r2SCAN with HSE06 band edges predicts that a vacancy on the O sublattice in sillimanite (Al2SiO5) (site 4c at 0.0 0.25 0.52, in the growth that favours it most) (remark: further charges may be stable) has a formation energy with Fermi level in mid gap of 1.01 eV.

r2SCAN with HSE06 band edges predicts that a Li-for-Mg substitution in monoclinic barium magnesium disilicate (in the growth that favours it most) (remark: further charges may be stable) has a formation energy with Fermi level in mid gap of 0.04 eV.

r2SCAN+rVV10 with HSE06 band edges predicts that a F-for-Se substitution in ordered SrSe0.75S0.25 (P4/mmm) (site 2g at 0 0 0.25, in the growth that favours it most) (remark: further charges may be stable) has a formation energy with Fermi level in mid gap of -0.13 eV.

r2SCAN with HSE06 band edges predicts that C on O's site in MgSO4 (Cmcm) (site 8f at 0 0.25 0.06, in the growth that favours it most) has a formation energy with Fermi level in mid gap of 6.02 eV.

r2SCAN with HSE06 band edges predicts that the O self-interstitial in zinc aluminate spinel (in the growth that favours it most) has a formation energy with Fermi level in mid gap of 3.92 eV.

r2SCAN+rVV10 with HSE06 band edges predicts that a Mg-for-Al substitution in aluminum thiophosphate (P-42c) (in the growth that favours it most) has a formation energy with Fermi level in mid gap of 0.76 eV.

r2SCAN with HSE06 band edges gives a vacancy on the Y sublattice in yttrium thiophosphate (I41/acd) (site 8a at 0 0.25 0.38, in the growth that favours it most) (remark: further charges may be stable) a formation energy with Fermi level in mid gap of 1.58 eV.

r2SCAN with HSE06 band edges predicts that a vacancy on the Sn sublattice in BaGaSnH (P3m1) (in equilibrium with the phases into which the crystal would decompose) has a formation energy with Fermi level in mid gap of 2.04 eV.